Calculated properties

formula  space group  case  functional  result
Au₃In₅Sb  Imm2, No. 44  (010)-oriented surface, 13.9 Å film  r²SCAN  average distance from each atom to its closest neighbor 2.841 Å; z_max − z_min of the slab's atomic positions 12.29 Å; shortest interatomic distance 2.782 Å
Hf3CSb  Cmcm  (100) surface, 7.0 Å film  r²SCAN  average distance from each atom to its closest neighbor 2.344 Å; z_max − z_min of the slab's atomic positions 5.918 Å; shortest interatomic distance 2.160 Å
Pb₄SnSe₄Te  Cm, No. 8  (010)-oriented surface, 4.3 Å film  HSE06  average distance from each atom to its closest neighbor 2.822 Å; z_max − z_min of the slab's atomic positions 2.231 Å; shortest interatomic distance 2.726 Å
ErAlP₂O₈  I-4m2, No. 119  on the lattice of ErScP2O8  PBEsol  average distance from each atom to its closest neighbor 1.673 Å; ⟨d⟩ from the Al site to its 8 NNs 2.205 Å
CuGa3P2S2  P-4m2  on the lattice of CuIn3P2S2  r²SCAN  average distance from each atom to its closest neighbor 2.477 Å; ⟨d⟩ from the Ga site to its 4 NNs 2.480 Å
diyttrium carbide electride  -  +1.8% shear strain between [0001] and [11-20]  r²SCAN  average distance from each atom to its closest neighbor 2.485 Å; shortest Y–neighbor distance in the first coordination shell 2.485 Å; longest Y bond length in the first coordination shell 2.490 Å
FePS4  C2/m  on the lattice of FePSe4  r²SCAN+rVV10  average distance from each atom to its closest neighbor 2.320 Å; ⟨d⟩ from the S site to its 3 NNs 2.336 Å
CoSe₂ (cobalt diselenide)  -  (001) surface slab, about 10 Å thick, with Te for the outermost Se  PBEsol  average distance from each atom to its closest neighbor 2.319 Å; thickness excluding van der Waals radii 7.724 Å; d_NN between a substituted site and the rest of the film 2.530 Å